1. FePd3 (R-3m): r2SCAN+rVV10 total magnetic moment 4.08 μB per formula unit
2. AgAsCdO<sub>4</sub> (Fdd2, no. 43): DFT (r2SCAN) net magnetic moment 0.00 μB per formula unit